Simulation summary

compound & space group & case & experiment & functional & remark & result \\
\hline
ZrTiMoPd & F-43m & - & - & DFT (r2SCAN) & - & bare plasma frequency ωpl 3.38 eV; √⟨v_F²⟩ 4.21 ×10⁵ m/s; ρ0λ product 18.9 ×10⁻¹⁶ Ω m² \\
CaBi3Ge3As5O24 & P3 & temperature: 300 & - & hybrid DFT (HSE06) & - & maximum directional lattice thermal conductivity κ_lat at room temperature (BTE with HSE06 force constants) 7.45 W/m·K; orientation-averaged phonon thermal conductivity at room temperature excluding phonon-isotope scattering (BTE with the HSE06 hybrid functional) 5.99 W/m·K; 4ph share of the total scattering rate of heat-carrying phonons at room temperature (HSE06 phonon BTE) 4.8 %; mean free path above which phonons carry half of the heat at room temperature (Boltzmann transport, HSE06) 21.5 nm; lattice thermal conductivity along the a axis at room temperature from the Boltzmann transport equation with HSE06 7.45 W/m·K; κ_lat along the b axis at room temperature from the phonon Boltzmann equation in HSE06 7.45 W/m·K \\
AgInTe2 & I-42d & - & band gap 0.96 eV (chalcopyrite) & SCAN0 & - & calculated width of the largest electronic gap close to EF 1.669 eV; calculated occupied-unoccupied gap 1.669 eV \\
CaLa2GeO6 & R-3 & - & - & DFT (r2SCAN) & - & ΔE_hull 58 meV/atom; crystal binding energy relative to isolated atoms 6.20 eV per atom; crystal density 6.16 g/cm^3 \\
LaSc2Pd3 & P4/mmm & - & - & DFT (r2SCAN) & - & principal component of the electric field gradient at the lanthanum site -20.3 ×10²¹ V/m²; ηQ(La) 0.00; magnitude of CQ(La) 101 MHz; highest zero-field quadrupole resonance frequency of the La nuclei 21.6 MHz; principal component of the electric field gradient at the scandium site 1.60 ×10²¹ V/m²; ηQ(Sc) 0.00 \\
minyulite (KAl2(PO4)2F·4H2O) & - & - & - & r²SCAN+rVV10 and r²SCAN & - & elastic constant C44 32.1 GPa; elastic constant C55 34.2 GPa; elastic constant C66 56.5 GPa \\
Er2Ni2Al & Immm & partner: Mg(0001), face: (1 0 0) & - & r²SCAN+rVV10 & - & interfacial adhesion work W_adh with Mg(0001) at the r²SCAN+rVV10 level 1.93 J m⁻²; adhesion-to-cohesion ratio for contact with magnesium (0001) at the r²SCAN-rVV10 level 1.366; Mg(0001) interface energy σ_int from r2SCAN+rVV10 0.55 J m⁻² \\
RbScS2 & R3m & - & - & PBEsol0 & - & calculated energy band gap 3.58 eV \\
Cs2PaU2S6 & C2/m & - & - & r²SCAN+rVV10 & - & number of 5p electrons per cesium atom in filled states 6.0; normalized first moment of the occupied Cs 5p projected density of states about the VBM -9.91 eV; number of 6d electrons per protactinium atom in filled states 2.4; number of 5f electrons per protactinium atom in filled states 1.8; normalized first moment of the occupied Pa 5f projected density of states about the VBM -1.19 eV; number of 6d electrons per uranium atom in filled states 2.0 \\
TiAuZnAl & Pmmm & - & - & DFT (PBEsol) & - & ΔHf -0.41 eV per atom \\
CTe2 & P42/mnm & at 4 GPa & - & r²SCAN+D3(BJ) & - & V/N 28.0 A^3/atom \\
ZnGe(PO4)2 & P3221 & - & - & r²SCAN+rVV10 & - & modulus of rigidity 25 GPa; Young's modulus (Y) 63 GPa \\
CaLaCuAl7 & P4mm & (112) surface, ending in CuAl over CaLaAl4 & - & DFT (r2SCAN) & - & work function Φ 3.95 eV \\
K2Ca3Si3O10 & P-1 & - & - & r²SCAN + spin-orbit coupling & - & r²SCAN bandgap including SOC 4.83 eV \\
MnFeCo3Pt3 & P4mm & - & - & SCAN & doubtful: it includes the strain energy of another functional's geometry & ΔHf -0.27 eV per atom \\
zinc-blende GaAs & F-43m & B on Ga's site next to interstitial Li & - & DFT (r2SCAN) & - & complex binding energy (energy released on pairing) for (B_{Ga}–Li_{i})^• from B_{Ga}^× + Li_{i}^• -0.09 eV \\
W3FeB3 & Cmcm & - & - & DFT (r2SCAN) & - & DOS(EF) 0.37 per eV per atom \\
orthorhombic gallium iron oxide & - & (011) surface plane & - & r²SCAN+U & may be polar & surface energy 1.20 J m⁻² \\
CsCuBr2Cl & I4/mmm & - & - & hybrid DFT (HSE06) & - & calculated min. direct gap 0.42 eV; calculated electronic band gap Eg with SOC included 0.38 eV; calculated direct gap Eg,dir with spin-orbit coupling included 0.42 eV \\
Sr2Ag3ZnAl4 & C222 & Cd substituting for Ag (4-fold site), 1 in 9 & - & DFT (PBEsol) & - & substitution energy E_sub 0.13 eV \\
Pd2AgAl8 & C2/m & - & - & DFT (r2SCAN) & - & bare plasma frequency ωpl 5.16 eV; √⟨v_F²⟩ 9.02 ×10⁵ m/s; ρ0λ product 17.7 ×10⁻¹⁶ Ω m²; minimum unscreened plasma frequency 4.86 eV; maximum Drude plasma frequency 5.49 eV; figure of merit ρλ along the optimal transport axis 14.9 ×10⁻¹⁶ Ω m² \\
aluminium orthovanadate & C2/m & electron transport & - & r²SCAN + spin-orbit coupling & - & Seebeck coefficient α for a doping density of 1e+18/cm³ at room temperature -817 uV/K; Seebeck coefficient α for a doping density of 1e+19/cm³ at room temperature -619 uV/K; Seebeck coefficient α for a doping density of 1e+20/cm³ at room temperature -421 uV/K; Seebeck coefficient α for a doping density of 1e+21/cm³ at room temperature -227 uV/K \\
Li2ClBr & P-4m2 & at 0.5 GPa & - & r²SCAN+D3(BJ) & - & lowest optical phonon frequency at Γ (imaginary shown as negative) 87.59 cm-1; mean clamped-ion dielectric constant 2.588; long-wavelength index of refraction (isotropic average) 1.609; extraordinary minus ordinary refractive index -0.001 \\
a-Y–O (40 at.% Y and 60 at.% O) & - & Bi substituting for Y & - & hybrid DFT (HSE06) & this method failed its lab check; a learned potential made the glass & std. dev. of the +2/+1 charge transition level (above VBM, over sites) 0.28 eV; std. dev. of the +1/0 charge transition level (above VBM, over sites) 0.30 eV; std. dev. of the 0/-1 charge transition level (above VBM, over sites) 0.25 eV; std. dev. of the +2/0 charge transition level (above VBM, over sites) 0.28 eV \\